Simulation summary

formula & symmetry & system & functional & remark & Seebeck coefficient at 900 K (doping 1e+18 per cm³) [μV/K] & Seebeck coefficient at 900 K (doping 1e+19 per cm³) [μV/K] & Seebeck coefficient at 900 K (doping 1e+20 per cm³) [μV/K] & Seebeck coefficient at 900 K (doping 1e+21 per cm³) [μV/K] \\
\hline
Sr(N3)2 & Fddd & holes & r²SCAN + spin-orbit coupling & The holes are so heavy that they may hop rather than move in bands, which the calculation assumes & 876 & 678 & 480 & 282 \\
ZnPdPt$_{2}$O$_{6}$ & Cmmm & electron transport & r²SCAN + spin-orbit coupling & The undoped crystal's own electrons and holes change the coefficient by 10 μV/K or more up to 10¹⁹ per cm³ at 900 K, and the second set's often at heavier doping and lower temperature too. Those values, of which some even have their sign reversed, hang on the gap, and on giving electrons and holes the same relaxation time. r2SCAN usually makes a gap too narrow. HSE06 gives these bands a gap of 2.18 eV & 42 & -554 & -425 & -230 \\